Crystal	Space group	Method	Result
hexagonal thallium bismuth fluoride TlBiF₆	#174	r²SCAN	cell volume V (Z = 1) 112.6 Å³; volume per atom 14.07 Å³
orthorhombic W₃Mo intermetallic	#65	PW91	cell volume V 128.7 Å³; number of formula units Z 2; volume per atom 16.09 Å³
rhombohedral TiWCN	#160	PW91	cell volume V (hexagonal axes, 12 atoms) 123.0 Å³
Cu4Al3GaTe8	C2	SevenNet-0 (machine-learned potential)	cell volume V (32 atoms) 895.9 Å³